In₂UBr₂Cl₄ (space group C2/m) by r²SCAN+U => DOS effective mass m_d* of the conduction band 16 m0, effective conduction band density of states (300 K) 1.6e+21 per cm³, energy offset of the next same-spin conduction band 0.00 eV, energy offset to the CBM of the other spin channel 0.93 eV, effective mass of holes 5.3 m0, m_dh* 5.3 m0